Compound  Symmetry  System  Theory  Remark  Result
chalcopyrite zinc silicon nitride  -  -  PBEsol  -  volume per atom 10.2 Å3/atom
Sr2Pd2Al3  C2/m  -  r2SCAN  -  spectral width of the hyperbolic regime 0.00 eV; average interband ε₂ between 800 and 2500 nm 29
RbCuFe<sub>2</sub>Br<sub>8</sub>  C2/m  -  r²SCAN+U+rVV10  -  electron band mass 3.60 m_e
Ni3Sb  Pmmn  (110) surface, no spin  r2SCAN  -  γ<sub>surf</sub> 1.01 J/m2
Ru<sub>4</sub>CuAl<sub>3</sub>  R-3m  -  r2SCAN  -  calculated electronic band gap 0.00 eV
NaAg<sub>2</sub>AlH<sub>6</sub>  Fm-3m  -  r2SCAN  -  hole eff. mass (directional harmonic avg.) 0.933 m_e
Ca2CuO3  Immm  Te substituting for Cu, 1 in 5  PET-OMat-S (machine-learned potential)  -  substitution energy E<sub>sub</sub> 1.33 eV
ZrNiRhIr  Pmmm  -  r2SCAN  -  bulk modulus B 224 GPa
tetragonal yttrium oxyfluoride  -  Mg incorporated on the Y sublattice, in the growth environment that most promotes this defect  r²SCAN with HSE06 band edges  further charges may be stable  formation energy (E<sub>F</sub> = E<sub>g</sub>/2) 0.25 eV
Th2NiSnN2As2  P-4m2  -  LDA  -  calculated electronic band gap 0.00 eV
Li<sub>3</sub>Tl<sub>3</sub>MgCl<sub>8</sub>  R-3m  -  r²SCAN+rVV10  -  enthalpy of formation -1.74 eV per atom
Na<sub>2</sub>CuCl<sub>4</sub>  C2/m  -  r2SCAN  -  calculated E<sub>g</sub>^dir 1.36 eV